r2SCAN meta-GGA run on Ni3Cu3Te (C2/m) finished: conventional cell volume (56 atoms) = 779.5 Å³, volume per atom = 13.92 Å³